Computed values

When Zr₂CoNiSi₂ (R-3m) is calculated with PBEsol+DMFT, the linear specific heat coefficient γ is 9.900 mJ/(mol K²).
When Ta₆Mo (I4/mmm) (at a pressure of 3 GPa) is calculated with PBEsol+DMFT, the linear specific heat coefficient γ is 20.986 mJ/(mol K²).
When the (001) surface of CaNi4Si6 (I-42m) (4.2 Å film) is calculated with PBEsol+DMFT, the linear specific heat coefficient γ is 16.98 mJ/(mol K²).
When TaFe2Ni2Zn (P-4m2) (2 + 2 superlattice) is calculated with PBEsol+DMFT, the linear specific heat coefficient γ is 27.534 mJ/(mol K²).
We ran PBEsol+DMFT on LuCoBN (P4/nmm) (on the lattice of YCoBN) and found that its linear specific heat coefficient γ is 3.052 mJ/(mol K²).
When HfPtNiZn (Imm2) is calculated with PBEsol+DMFT, the linear specific heat coefficient γ is 6.204 mJ/(mol K²).
When FeWP₂ (P6₃/mmc) is calculated with PBEsol+DMFT, the linear specific heat coefficient γ is 7.360 mJ/(mol K²).
We ran PBEsol+DMFT on Zr2Fe2Al (Immm) and found that its linear specific heat coefficient γ is 13.465 mJ/(mol K²).